Simulation summary

DFT (r2SCAN) gives Sc2Co3Ni (space group P63/mmc) a total magnetic moment per formula unit of 3.4 μB. DFT (r2SCAN) gives the zirconium copper phosphide ZrCu2P2 (space group P-3m1) a total magnetic moment per formula unit of 0.00 μB. DFT (r2SCAN) gives the yttrium gold oxide Y3AuO (space group Cmcm) a total magnetic moment per formula unit of 0.00 μB. DFT (PBE) gives the barium lead sulfide Ba3PbS (space group R-3c) a total magnetic moment per formula unit of 0.00 μB. DFT (r2SCAN) gives the tantalum vanadium carbide Ta2VC2 (space group R-3m) a total magnetic moment per formula unit of 0.00 μB. DFT (r2SCAN) predicts that Sr2NiNbO6 (space group P4/m) (remark: the magnetic order is undecided) has a total magnetic moment per formula unit of 0.00 μB. r²SCAN+rVV10 gives MoO3·H2O (space group C2) a total magnetic moment per formula unit of 0.00 μB. r²SCAN+rVV10 predicts that the rubidium yttrium uranium selenide Rb2YUSe4 (space group P2/m) has a total magnetic moment per formula unit of 3.00 μB. PBE+U predicts that LiMgNiF6 (space group P-31c) (remark: another spin order may be lower) has a total magnetic moment per formula unit of 3.00 μB. DFT (r2SCAN) predicts that full-Heusler Co2FeAl has a total magnetic moment per formula unit of 5.02 μB. r²SCAN+U predicts that Cu2FeIrO4 (space group P-3m1) has a total magnetic moment per formula unit of 0.00 μB. DFT (PBEsol) gives La3Si2 (space group P4/mbm) a total magnetic moment per formula unit of 0.00 μB. r²SCAN+rVV10 gives MgCN2 (space group I-42d) a total magnetic moment per formula unit of 0.00 μB. DFT (PBEsol) gives the barium antimonide Ba2Sb (space group I4/mmm) a total magnetic moment per formula unit of 0.00 μB. DFT (r2SCAN) predicts that the bismuth iridium oxide Bi2IrO6 (space group P42/mnm) has a total magnetic moment per formula unit of 0.00 μB. r²SCAN+rVV10 predicts that the cesium gold tin telluride CsAuSn15Te15 (space group P1) has a total magnetic moment per formula unit of 0.00 μB. DFT (r2SCAN) gives the Sc-Hf-In compound ScHf2In3 (space group P4/mmm) a total magnetic moment per formula unit of 0.00 μB. DFT (r2SCAN) predicts that the La-Au compound La2Au17 (space group R-3m) has a total magnetic moment per formula unit of 0.00 μB. r²SCAN+rVV10 predicts that the potassium lithium oxide KLiO (space group Cmce) has a total magnetic moment per formula unit of 0.00 μB. DFT (r2SCAN) predicts that the calcium manganese nitride Ca3MnN3 (space group R-3c) has a total magnetic moment per formula unit of 2.00 μB. WC gives Ru4CoPtNi2 (space group P4/mmm) (remark: another spin order may be lower) a total magnetic moment per formula unit of 2.45 μB. DFT (PBEsol) predicts that the Mn-Ru-Bi compound MnRu2Bi (space group Immm) (remark: another spin order may be lower) has a total magnetic moment per formula unit of 4.03 μB. DFT (r2SCAN) predicts that Zn2AsI (space group Pna21) has a total magnetic moment per formula unit of 0.00 μB. rSCAN gives the Mn-Ni-Sn compound MnNi6Sn (space group P4/mmm) (remark: another spin order may be lower) a total magnetic moment per formula unit of 6.24 μB.